Calculated properties

| crystal | space group | case | method | remark | result |
|---|---|---|---|---|---|
| BaBi2Te4 (barium bismuth telluride) | No. 63 | - | r2SCAN+rVV10 | - | bulk modulus 41 GPa |
| Pt2VGa | P4/mmm | - | r2SCAN | - | field gradient Vzz (V) -0.77 ×10²¹ V/m²; field gradient's asymmetry (V) 0.00; quadrupole coupling size (V) 0.972 MHz; highest NQR line (V) 0.208 MHz; field gradient Vzz (Ga) -3.03 ×10²¹ V/m²; field gradient's asymmetry (Ga) 0.00 |
| CoAu8 intermetallic | No. 139 | - | r2SCAN | - | formation energy 0.05 eV per atom |
| Li2BaZn2Si2 (lithium barium zinc silicide) | No. 166 | - | r2SCAN | - | mean interband ε2 from 800 to 2500 nm 10 |
| Ba on top of Ge(111) | - | - | r2SCAN with HSE06 band edges | - | electron barrier 0.739 eV; hole barrier -0.0868 eV |
| In1 O6 Ru1 Sb1 | No. 102 | Mössbauer hyperfine parameters of 99Ru | r2SCAN | - | isomer shift against Ru metal (Ru) -0.27 mm/s; quadrupole coupling (Ru) 1.39 mm/s; field gradient Vzz (Ru) 18.0 ×10²¹ V/m²; field gradient's asymmetry (Ru) 0.14 |
| YBi3Cr4O12 (yttrium bismuth chromium oxide) | No. 6 | - | r2SCAN+U and HSE06 | - | largest shear thickness coupling k2 1.2 %; largest clamped film e31f 0.93 C/m²; largest harvesting figure 1.9 GPa |
| MnSiO3 | C2/c | - | r2SCAN+U | - | magnetic moment 0.00 μB per atom |
| Rb2Tl2PbBr6 (rubidium thallium lead bromide) | No. 12 | - | r2SCAN shifted to the HSE06 gap + spin-orbit coupling | - | refractive index at 589 nm (at 33° from c) 2.04; refractive index at 589 nm (at 53° from a) 2.13; refractive index at 589 nm (along b) 2.13 |
| Sn2SSe3 | Pmn21 | - | LDA | - | hole mass (harmonic mean over directions) 0.460 m_e |
| Br1 H2 Rb1 S1 | No. 51 | - | r2SCAN | - | r2SCAN gap without the coupling 4.77 eV |
| Ag2GaAlS4 (silver gallium aluminum sulfide) | No. 82 | point defect Ga_Ag, site 2a at 0 0 0 | r2SCAN with HSE06 band edges | further charges may be stable | zero phonon line (hole capture at charge +1) 1.43 eV; relaxation energy (hole capture at charge +1) 0.71 eV; mean phonon energy (hole capture at charge +1) 30 meV; lower bound on the Huang Rhys factor (hole capture at charge +1) 23.4; classical barrier to nonradiative capture (hole capture at charge +1) 0.18 eV; emission peak if radiative (hole capture at charge +1) 0.72 eV |
| B2 Li2 Se5 | No. 15 | hole carriers | HSE06 + spin-orbit coupling | - | Seebeck coefficient at 300 K (doping 1e+18 per cm³) 488 μV/K; Seebeck coefficient at 300 K (doping 1e+19 per cm³) 293 μV/K; Seebeck coefficient at 300 K (doping 1e+20 per cm³) 125 μV/K; Seebeck coefficient at 300 K (doping 1e+21 per cm³) 72 μV/K |
| Mn4Al11 | P-1 | - | r2SCAN | - | rms displacement along one axis at 298 K (Mn) 0.065 Å; rms displacement along one axis at 298 K (Al) 0.084 Å |
| H2 N6 Zr7 | No. 166 | - | linear response in LDA | - | largest Stoner factor 0.33 |
| Na2Pb2O3 | C2/m | - | r2SCAN+rVV10 shifted to the HSE06 gap | - | computed onset above band gap 0.43 eV; onset of direct absorption at 10 per μm 3.09 eV; direct absorption at 589 nm 0.00 per μm; efficiency of an ideal solar cell 0.5 μm thick by direct absorption 6.7 % |